## Zn2LaAuTe4 (P2/m)
PET-OMat-S (machine-learned potential) results
cell volume: 225.0 Å³
number of formula units Z: 1

## LiBC₄N₄ (P4̄3m, cubic)
HSE06 results
cell volume: 166.6 Å³
number of atoms in the cell: 10